Calculations on TiTa3V2N6 [R32] with r2SCAN+SOC yield a cell volume V (hexagonal axes) of 351.4 Å³ and a number of atoms in the cell of 36. Calculations on KGeI<sub>3</sub> [R3m, rhombohedral] with PBEsol yield a unit cell volume (hexagonal axes) of 593.3 Å³ and a number of atoms in the cell of 15. Calculations on Ag2ZrTeO6 [R3] with r2SCAN yield a conventional cell volume (hexagonal axes, 30 atoms) of 418.5 Å³. With r2SCAN, we obtain for CsAl3P6O20 [Aea2] a volume of the conventional unit cell (Z = 4) of 1639 Å³.